- Cs2LaBiSe4 (P2/m): r2SCAN+rVV10 volume per atom 34.7 Å³/atom
- Zn8Al (I4/mmm): r2SCAN imaginary part of the dielectric constant due to interband transitions at 3 eV 14, imaginary part of the dielectric constant due to interband transitions at 5 eV 1.6